Simulation summary

formula, symmetry, theory, result
C2H5N3O4S2, P212121, r2SCAN+rVV10, a-axis hole effective mass 4.7 m_0; hole effective mass along the b axis 15 m_0; hole effective mass along c 28 m_0
RaHAt, P4/nmm, r2SCAN+rVV10, in-plane (ab) hole effective mass 0.99 m_0; hole effective mass along c 0.44 m_0
WNb2NaO8, P-1, r2SCAN+U, hole eff. mass (7° from [11−1]) 1.0 m_0; hole eff. mass (21° from [1−11]) 6.9 m_0; hole eff. mass (19° from [011]) 12 m_0
YTbK2Te4, P2/m, r2SCAN+rVV10, a-axis hole effective mass 0.38 m_0; hole effective mass along the b axis 0.38 m_0; effective hole mass along the ab-plane normal 2.2 m_0
C12H12ClN3O5, P-1, r2SCAN+rVV10, hole eff. mass (5° from [01−1]) 2.5 m_0; hole eff. mass (9° from [011]) 24 m_0
UH2Cl2, R-3m, r2SCAN+rVV10, in-plane (ab) hole effective mass 1.8 m_0
CuKCs4Sb2, R-3m, r2SCAN+rVV10, in-plane (ab) hole effective mass 1.3 m_0; hole effective mass along c 1.3 m_0
CuK3Cs2Sb2, R-3m, r2SCAN+rVV10, in-plane (ab) hole effective mass 5.2 m_0; hole effective mass along c 2.8 m_0
ZnSr3Ge2O8, P-3m1, DFT-r2SCAN, in-plane (ab) hole effective mass 1.6 m_0; hole effective mass along c 3.3 m_0
AgB3F12, R3c, DFT-r2SCAN, hole effective mass along c 18 m_0
K2YGaBr6, R3, r2SCAN+rVV10, in-plane (ab) hole effective mass 1.1 m_0; hole effective mass along c 2.2 m_0
C9H19BN4O5, Cc, r2SCAN+rVV10, hole effective mass perpendicular to the bc plane 8.3 m_0; hole effective mass along c 19 m_0
TcSr2Na3O6, C2/m, DFT-r2SCAN, effective mass of holes at 2° to the c-axis 27 m_0; hole effective mass along the b axis 48 m_0
Ra2NO6H3, P-62m, DFT-r2SCAN, in-plane (ab) hole effective mass 1.8 m_0; hole effective mass along c 0.84 m_0
ordered Cs0.25Rb0.25K0.5H, I4/mmm, r2SCAN+rVV10, in-plane (ab) hole effective mass 0.79 m_0; hole effective mass along c 2.0 m_0
ordered Rb0.5K1.5Te, P-4m2, r2SCAN+rVV10, in-plane (ab) hole effective mass 27 m_0; hole effective mass along c 14 m_0